Simulation summary

Formula & Space group & Functional & Remark & Bulk-to-shear modulus ratio & v$_l$ [km/s] & Shear-wave speed c$_s$ [km/s] & Average sound speed v$_{avg}$ [km/s] & θ$_D$ [K] & κ$_{min}$ [W/m-K] \\
\hline
Ir$_3$Rh$_4$Fe$_2$ & C2/m & r2SCAN & metallic, and in good metals electrons carry most of the heat & 1.88 & 5.63 & 3.14 & 3.50 & 436 & 1.2 \\
cesium tetrachlorocobaltate & Pnma & r2SCAN+U+rVV10 & - & 2.11 & 2.78 & 1.50 & 1.67 & 156 & 0.32 \\
Sr3Ni4Ge4 & Immm & r2SCAN & metallic, and in good metals electrons carry most of the heat & 2.12 & 4.65 & 2.50 & 2.80 & 308 & 0.74 \\
InPtPdLa & P-3m1 & r2SCAN & metallic, and in good metals electrons carry most of the heat & 2.86 & 3.66 & 1.78 & 2.01 & 213 & 0.51 \\
CrCo$_2$S$_4$ & Imma & r2SCAN & - & 1.87 & 6.23 & 3.48 & 3.87 & 455 & 1.1 \\
magnesium hydride & Pbca & r2SCAN & - & 1.42 & 8.05 & 4.85 & 5.37 & 770 & 2.3 \\
RuMoVNb & F-43m & r2SCAN & metallic, and in good metals electrons carry most of the heat & 2.20 & 6.47 & 3.45 & 3.85 & 465 & 1.2 \\
Al$_2$GaBiS$_6$ & C2/c & r2SCAN+rVV10 & - & 1.74 & 3.16 & 1.80 & 2.01 & 206 & 0.45 \\
Sc$_2$MgO$_4$ & Fd-3m & r2SCAN & - & 1.94 & 8.63 & 4.77 & 5.32 & 693 & 1.9 \\
Cd$_2$Sr$_2$KSb$_3$ & Pnma & r2SCAN+rVV10 & - & 1.47 & 3.57 & 2.13 & 2.36 & 223 & 0.44 \\
SrPdBN & P4/nmm & r2SCAN & - & 1.92 & 5.51 & 3.05 & 3.40 & 412 & 1.1 \\
Ir$_4$WMg$_3$ & P4/mmm & r2SCAN & metallic, and in good metals electrons carry most of the heat & 1.85 & 4.86 & 2.73 & 3.03 & 368 & 0.95 \\
Pt$_2$Yb & Fd-3m & r2SCAN & metallic, and in good metals electrons carry most of the heat & 2.25 & 3.92 & 2.07 & 2.32 & 261 & 0.64 \\
Zn$_4$Au$_3$MgSr$_2$ & P-4m2 & r2SCAN & metallic, and in good metals electrons carry most of the heat & 3.09 & 3.36 & 1.60 & 1.80 & 193 & 0.47 \\
SrAg2HfF8 & Pmmm & r2SCAN & - & 3.15 & 4.17 & 1.97 & 2.21 & 270 & 0.76 \\
ZnPdSr$_3$ & P2$_1$/m & r2SCAN & metallic, and in good metals electrons carry most of the heat & 2.25 & 2.89 & 1.53 & 1.71 & 155 & 0.31 \\
RhCu$_2$F$_6$ & Pnnm & r2SCAN & - & 2.61 & 3.80 & 1.91 & 2.15 & 273 & 0.78 \\
double perovskite In$_2$MnNiO$_6$ & - & r2SCAN+U & - & 2.23 & 6.65 & 3.52 & 3.94 & 537 & 1.6 \\
Ru$_{12}$La$_{11}$C$_{18}$ & I-43m & r2SCAN & metallic, and in good metals electrons carry most of the heat & 2.34 & 5.57 & 2.91 & 3.25 & 383 & 0.99 \\
Ga$_2$Zr$_5$C$_3$ & R-3m & r2SCAN & metallic, and in good metals electrons carry most of the heat & 1.41 & 6.65 & 4.02 & 4.44 & 522 & 1.3 \\
In$_2$Au$_6$Ag & P4$_2$/mnm & r2SCAN & metallic, and in good metals electrons carry most of the heat & 6.12 & 3.16 & 1.16 & 1.31 & 149 & 0.44 \\
GaVNb$_{14}$ & P4/mmm & r2SCAN & metallic, and in good metals electrons carry most of the heat & 5.15 & 4.99 & 1.96 & 2.22 & 254 & 0.73 \\
NbScMg$_2$N$_4$ & P2/m & r2SCAN & - & 1.35 & 9.14 & 5.58 & 6.16 & 833 & 2.3 \\
MgFeF5 & P21/c & r2SCAN+U & - & 1.60 & 5.86 & 3.42 & 3.80 & 491 & 1.3 \\
BaSr3Co4O12 & P1 & r2SCAN+U & - & 2.07 & 5.13 & 2.78 & 3.11 & 398 & 1.1 \\
La4RhTe2Se & P2/m & r2SCAN+rVV10 & metallic, and in good metals electrons carry most of the heat & 2.20 & 3.83 & 2.04 & 2.28 & 216 & 0.45 \\
Fe2Sb3 & R-3c & r2SCAN & metallic, and in good metals electrons carry most of the heat & 1.54 & 4.12 & 2.43 & 2.70 & 291 & 0.66 \\
NiNbHfSi$_2$ & C2/m & r2SCAN & metallic, and in good metals electrons carry most of the heat & 1.78 & 6.23 & 3.53 & 3.93 & 476 & 1.2 \\
Ag4F3 & Amm2 & r2SCAN & metallic, and in good metals electrons carry most of the heat & 5.23 & 3.35 & 1.31 & 1.48 & 181 & 0.56 \\
CaYIn & P3m1 & r2SCAN & metallic, and in good metals electrons carry most of the heat & 1.43 & 4.30 & 2.59 & 2.86 & 276 & 0.55 \\
Pt$_9$V$_2$Ti & P4/mmm & r2SCAN & metallic, and in good metals electrons carry most of the heat & 2.18 & 4.79 & 2.56 & 2.86 & 345 & 0.91 \\
AlRhCe & Pnma & r2SCAN & metallic, and in good metals electrons carry most of the heat & 2.92 & 4.26 & 2.07 & 2.32 & 256 & 0.64 \\